PBEsol gives yttrium niobium vanadium oxide (Y2NbVO8) in I-4 (remark: doubtful: the cell and its end members may not have kept one structure) an excess enthalpy over a mechanical mixture of I41/a YNbO4 and I41/a YVO4 of 6.911 meV/atom.